DFT results

| Crystal | Symmetry | Method | Remark | Result |
|---|---|---|---|---|
| ZrTiO4 | R-3m | PBEsol | - | unit cell volume (hexagonal axes) 179.5 Å³; number of atoms in the cell 18; volume per atom 9.974 Å³ |
| Ta4NbWCN5 | Pm, No. 6 | PET-OMat-S (machine-learned potential) | - | unit cell volume (12 atoms) 138.8 Å³; volume per atom 11.56 Å³ |
| Ti2TaO2N | Amm2, No. 38 | r2SCAN | - | unit cell volume (12 atoms) 127.1 Å³ |
| MnFeGe4 | I422, No. 97 | PBEsol | - | unit cell volume 166.9 Å³; number of formula units Z 2; volume per atom 13.90 Å³ |
| Tl6UO12 | R-3, No. 148 | r2SCAN | - | unit cell volume (hexagonal axes, 57 atoms) 811.1 Å³; volume per atom 14.23 Å³ |
| CaPuO4 | R-3m | PBEsol+U | - | unit cell volume (hexagonal axes) 228.0 Å³; number of atoms in the cell 18; volume per atom 12.67 Å³ |
| CdZn2SSe2 | C222, No. 21 | HSE06 | - | unit cell volume (12 atoms) 256.4 Å³; volume per atom 21.36 Å³ |
| CaMgTaN3 | C2, No. 5 | r2SCAN | - | unit cell volume 336.3 Å³; number of atoms in the cell 24 |
| Cu3PS4 | Pc, No. 7 | PET-OMAD-S (machine-learned potential) | - | unit cell volume 277.0 Å³; number of atoms in the cell 16 |
| KAu2PO4 | I-42m, No. 121 | r2SCAN | - | unit cell volume (Z = 2) 232.1 Å³ |
| Fr2ZnCdI6 | P-3m1, No. 164 | PBEsol | - | unit cell volume 402.7 Å³; number of atoms in the cell 10 |
| Ni3Au2CuSn2 | Pm, No. 6 | PBEsol | - | unit cell volume 117.6 Å³; number of atoms in the cell 8 |
| HfTiS4 | C2/m, No. 12 | HSE06+D3 | - | unit cell volume 252.4 Å³; number of formula units Z 2; volume per atom 21.03 Å³ |
| CdMnO2 | C2/m | PET-OMat-S (machine-learned potential) | doubtful | unit cell volume (Z = 2) 100.5 Å³; volume per atom 12.56 Å³ |
| TaW4Si10 | I4/mmm, No. 139 | r2SCAN | - | unit cell volume (Z = 2) 408.3 Å³ |
| K2CrCl6 | I4/mmm, No. 139 | r2SCAN+U | - | unit cell volume 458.1 Å³; number of formula units Z 2 |